Crystal; Symmetry; Theory; Result
Pd3Si; Pnma; r2SCAN+D3; volume of the unit cell (16 atoms) 227.8 Å³
SiHCl₃; Pnma, No. 62; r2SCAN+rVV10; volume of the unit cell (20 atoms) 475.2 Å³
potassium niobate; Amm2, No. 38; r2SCAN; "volume of the unit cell 130.1 Å³; number of atoms in the cell 10"
Sr₂ZrSnO₆; P4/mmm, No. 123; rigid-ion Morse (force field); volume of the unit cell (10 atoms) 139.6 Å³
chalcopyrite magnesium germanium arsenide; -; HSE06; "volume of the unit cell 395.5 Å³; number of atoms in the cell 16"
ZrMoSe4; P-6m2; BEEF-vdW; "volume of the unit cell 149.5 Å³; number of atoms in the cell 6"
Mg4RhAgAu2; R-3m; r2SCAN; "volume of the unit cell (hexagonal axes) 402.0 Å³; number of formula units Z 3; volume per atom 16.75 Å³"
In3Al5N8; P3m1; PET-OMat-S (machine-learned potential); "volume of the unit cell 201.1 Å³; number of atoms in the cell 16"